Computed values

Formula, Space group, Method, Result
tetragonal Ti-Pd compound Ti4Pd, I4/mmm, r2SCAN, hull distance 39 meV per atom; atomization energy per atom 4.80 eV per atom; density of states at the Fermi level 0.87 per eV per atom; bare electronic specific heat coefficient γ 10.25 mJ/(mol K²); density ρ 5.98 g cm⁻³
BaAgCu2F8, I-4, r²SCAN+U, hull distance 125 meV per atom; density of states at the Fermi level 0.35 per eV per atom; bare electronic specific heat coefficient γ 10.0 mJ/(mol K²); density ρ 5.42 g cm⁻³
NaI2, C2/c, r²SCAN+rVV10, hull distance 78 meV per atom; atomization energy per atom 2.25 eV per atom; density of states at the Fermi level 0.16 per eV per atom; bare electronic specific heat coefficient γ 1.11 mJ/(mol K²); density ρ 4.17 g cm⁻³; E_form (SOC) -0.895 eV per atom
orthorhombic Sr-Mg-Zn compound Sr3MgZn3, Cmcm, r2SCAN, hull distance 15 meV per atom; atomization energy per atom 1.82 eV per atom; density of states at the Fermi level 0.68 per eV per atom; bare electronic specific heat coefficient γ 11.20 mJ/(mol K²); density ρ 3.88 g cm⁻³
tetragonal barium palladium copper antimonide Ba2Pd4CuSb3, P-4m2, r2SCAN, hull distance 26 meV per atom; atomization energy per atom 3.95 eV per atom; density of states at the Fermi level 0.48 per eV per atom; bare electronic specific heat coefficient γ 11.4 mJ/(mol K²); density ρ 8.03 g cm⁻³; E_form (SOC) -0.750 eV per atom
cubic iron vanadium silicide Fe2VSi, Fm-3m, r2SCAN, hull distance 0.0 meV per atom; atomization energy per atom 5.03 eV per atom; density of states at the Fermi level 0.36 per eV per atom; bare electronic specific heat coefficient γ 3.40 mJ/(mol K²); density ρ 7.10 g cm⁻³
BaAu2, I41/amd, r2SCAN, hull distance 18 meV per atom; atomization energy per atom 3.76 eV per atom; density of states at the Fermi level 0.38 per eV per atom; bare electronic specific heat coefficient γ 2.67 mJ/(mol K²); density ρ 10.11 g cm⁻³; E_form (SOC) -0.788 eV per atom
Cu2AuGe4, C2/m, r2SCAN, hull distance 158 meV per atom; atomization energy per atom 3.68 eV per atom; density of states at the Fermi level 0.36 per eV per atom; bare electronic specific heat coefficient γ 5.95 mJ/(mol K²); density ρ 8.53 g cm⁻³; E_form (SOC) 0.133 eV per atom
tetragonal Zr2MnCoIr2Al2, P-4m2, r2SCAN, hull distance 57 meV per atom; atomization energy per atom 5.86 eV per atom; density of states at the Fermi level 0.26 per eV per atom; bare electronic specific heat coefficient γ 4.96 mJ/(mol K²); density ρ 9.77 g cm⁻³; E_form (SOC) -0.759 eV per atom
monoclinic yttrium gold silicide Y2AuSi, P21/m, r2SCAN, hull distance 43 meV per atom; atomization energy per atom 4.97 eV per atom; density of states at the Fermi level 0.75 per eV per atom; bare electronic specific heat coefficient γ 7.08 mJ/(mol K²); density ρ 7.15 g cm⁻³; E_form (SOC) -0.909 eV per atom
Hf5Bi4, I4/m, r²SCAN+rVV10, hull distance 37 meV per atom; atomization energy per atom 5.08 eV per atom; density of states at the Fermi level 0.76 per eV per atom; bare electronic specific heat coefficient γ 16.20 mJ/(mol K²); density ρ 12.38 g cm⁻³; E_form (SOC) -0.214 eV per atom
orthorhombic manganese gallium carbide Mn4GaC2, Cmcm, r2SCAN, hull distance 51 meV per atom; atomization energy per atom 4.51 eV per atom; density of states at the Fermi level 0.38 per eV per atom; bare electronic specific heat coefficient γ 6.30 mJ/(mol K²); density ρ 6.82 g cm⁻³
orthorhombic Y-Cd-Pb compound Y2Cd3Pb3, Pmmm, r2SCAN, hull distance 8 meV per atom; atomization energy per atom 2.88 eV per atom; density of states at the Fermi level 0.43 per eV per atom; bare electronic specific heat coefficient γ 8.08 mJ/(mol K²); density ρ 9.19 g cm⁻³; E_form (SOC) -0.398 eV per atom
monoclinic Ba-Mg-In compound BaMg9In3, C2/m, r2SCAN, hull distance 31 meV per atom; atomization energy per atom 2.06 eV per atom; density of states at the Fermi level 0.34 per eV per atom; bare electronic specific heat coefficient γ 10.4 mJ/(mol K²); density ρ 3.59 g cm⁻³
monoclinic scandium niobium sulfide ScNbS4, C2/m, r²SCAN+rVV10, hull distance 78 meV per atom; atomization energy per atom 5.36 eV per atom; density of states at the Fermi level 0.04 per eV per atom; bare electronic specific heat coefficient γ 0.60 mJ/(mol K²); density ρ 3.49 g cm⁻³
monoclinic magnesium copper phosphide MgCu3P2, C2/m, r2SCAN, hull distance 77 meV per atom; atomization energy per atom 3.60 eV per atom; density of states at the Fermi level 0.20 per eV per atom; bare electronic specific heat coefficient γ 2.82 mJ/(mol K²); density ρ 5.42 g cm⁻³